Computed values

Formula, Space group, Case, Method, Remark, Energy of substitution [eV]
hexagonal Nb2Fe3Co, No. 194, "substitutional Zn impurity at the Fe site (Zn_Fe), sublattice concentration 1/18", SevenNet-0 (machine-learned potential), -, 0.18
rhombohedral YPt4GaAl2, No. 166, "substitutional Pb impurity at the Ga site (Pb_Ga), sublattice concentration 1/4", SCAN+rVV10, doubtful: it includes the strain energy of another functional's geometry, 3.56
rhombohedral Cr2MoVO6, No. 146, "substitutional Sb impurity at the Cr site (Sb_Cr) (site 2 of 2), sublattice concentration 1/8", DFT (r2SCAN), doubtful: it includes the strain energy of another functional's geometry, 4.34
orthorhombic BaCu3InS4, No. 40, "substitutional Ge impurity at the In site (Ge_In), sublattice concentration 1/4", r2SCAN+SOC, doubtful: it includes the strain energy of another functional's geometry, 1.78
orthorhombic Al2SiO5, No. 58, "substitutional Ni impurity at the Al site (Ni_Al) (6-fold site), sublattice concentration 1/8", mBEEF, doubtful: it includes the strain energy of another functional's geometry, 5.77
alpha-PbO2-type SnO2, No. 60, "substitutional Li impurity at the Sn site (Li_Sn), sublattice concentration 1/16", DFT-PBEsol, -, 6.27
tetragonal NbIr, No. 123, "substitutional Pd impurity at the Nb site (Pd_Nb), sublattice concentration 1/16", DFT (r2SCAN), doubtful, 0.42
hexagonal Ti4InSnC2, No. 187, "substitutional Zn impurity at the In site (Zn_In), sublattice concentration 1/4", DFT-PBEsol, doubtful, 0.49
Mg5IrPd4, P4/mmm, "Ni substituting for Ir, 1 in 4", hybrid DFT (HSE06), -, 0.45
Fe3Al4, I4/mmm, "Cr substituting for Fe (9-fold site), 1 in 15", MACE-MPA-0 (machine-learned potential), -, 0.46
Mn2FeAl3, P4/mmm, "Pb substituting for Al (13-fold site), 1 in 12", TM, doubtful: it includes the strain energy of another functional's geometry, 2.83
hexagonal ZrSSe, No. 186, "substitutional Bi impurity at the S site (Bi_S), sublattice concentration 1/8", r2SCAN+D3(BJ), -, 3.52
monoclinic Y4SbBi3, No. 13, "substitutional Se impurity at the Bi site (Se_Bi) (site 3 of 3), sublattice concentration 1/12", r2SCAN+SOC, doubtful: it includes the strain energy of another functional's geometry, -1.74
Ca3ScCoO6, R-3c, "Ir substituting for Co, 1 in 4", hybrid DFT (HSE06), doubtful: it includes the strain energy of another functional's geometry, 1.93
cubic ZrCu4Al, No. 216, "substitutional Si impurity at the Al site (Si_Al), sublattice concentration 1/4", r2SCAN+SOC, -, 1.13
orthorhombic InAl5P6, No. 21, "substitutional Si impurity at the P site (Si_P) (next to 3 Al and 1 In), sublattice concentration 1/12", hybrid DFT (HSE06), doubtful: it includes the strain energy of another functional's geometry, 2.73